Simulation summary

r2SCAN run on glassy SnInGaOx (Sn:In:Ga = 60:26:14) (remark: a learned potential made the glass) finished: dielectric constant κ (static) = 15.286
r2SCAN run on glassy Ge0.5Te0.45S0.05 (remark: a learned potential made the glass) finished: dielectric constant κ (static) = 29.8
r2SCAN run on glassy Al0.5Hf0.5O1.75 (remark: a learned potential made the glass) finished: dielectric constant κ (static) = 13.730
r2SCAN run on glassy Sn0.67Al0.33O1.83 (remark: a learned potential made the glass) finished: dielectric constant κ (static) = 13.473
r2SCAN run on glassy Al0.46Nb0.24Hf0.22Ta0.08O1.93 (remark: a learned potential made the glass) finished: dielectric constant κ (static) = 15.222
r2SCAN run on glassy lanthanum hafnium oxynitride (Hf/(La+Hf) = 0.09, N/(N+O) = 0.05) (remark: a learned potential made the glass) finished: dielectric constant κ (static) = 25.2
r2SCAN run on glassy aluminum zirconium hafnium oxynitride (Zr/(Al+Zr+Hf) = 0.28, Hf/(Al+Zr+Hf) = 0.17, N/(N+O) = 0.37) (remark: a learned potential made the glass) finished: dielectric constant κ (static) = 16.864
r2SCAN run on glassy ZnSnOx (Zn:Sn = 56:44) (remark: a learned potential made the glass) finished: dielectric constant κ (static) = 14.119
r2SCAN run on amorphous Al44Hf25Y17Ti14 oxide (remark: a learned potential made the glass) finished: dielectric constant κ (static) = 14.736
r2SCAN run on glassy Ta0.59Ti0.23Te0.18O2.29 (remark: a learned potential made the glass) finished: dielectric constant κ (static) = 19.949
r2SCAN run on amorphous Al61La28Zr11 oxide (remark: a learned potential made the glass) finished: dielectric constant κ (static) = 14.357
r2SCAN run on glassy silicon yttrium oxynitride (Y/(Si+Y) = 0.28, N/(N+O) = 0.42) (remark: a learned potential made the glass) finished: dielectric constant κ (static) = 9.690